First-principles data

formula	space group	case	method	remark	result
2D heterostructure CdBr2/PdSe2	-	-	r²SCAN+rVV10	-	binding energy 10.8 meV/Å²; spacing 3.40 Å; interface dipole -0.0855 eV
Y2Ni4AlGe3	P-4m2	-	r²SCAN	-	states at the Fermi level per eV per atom of its element (Y 4d) 0.63; states at the Fermi level per eV per atom of its element (Ni 3d) 0.60; states at the Fermi level per eV per atom of its element (Al 3p) 0.33; states at the Fermi level per eV per atom of its element (Ge 4s) 0.022; states at the Fermi level per eV per atom of its element (Ge 4p) 0.35
MgScInSe3	Cmcm	-	r²SCAN+rVV10 shifted to the HSE06 gap	-	refractive index at 589 nm (along a) 3.27; refractive index at 589 nm (along b) 3.38; refractive index at 589 nm (along c) 3.23
RbKPtS2	Imm2	-	r²SCAN+rVV10	-	hole mass (along a) 0.76 m_e; hole mass (along b) 1.6 m_e; hole mass (along c) 18 m_e
Y3AlO6	Cmc2_1	(010) slab, outermost layer 2 O, subsurface O	r²SCAN	-	surface energy 1.96 J/m²
ScTi2Al2	P4/mbm	-	r²SCAN	-	field gradient Vzz (Sc) 2.32 ×10²¹ V/m²; field gradient's asymmetry (Sc) 0.00; quadrupole coupling size (Sc) 12.4 MHz; highest NQR line (Sc) 2.65 MHz; field gradient Vzz (Ti) -5.10 ×10²¹ V/m²; field gradient's asymmetry (Ti) 0.25
CaLaIr2Al	Imm2	-	r²SCAN	metallic, and in good metals electrons carry most of the heat	bulk over shear modulus 2.56; longitudinal sound speed 4.10 km/s; transverse sound speed 2.08 km/s; mean sound speed 2.33 km/s; Debye temperature 250 K; minimum lattice thermal conductivity 0.60 W/(m K)
TiVCr2N4	Pmm2	-	PBEsol	doubtful	net moment 0.41 μB per atom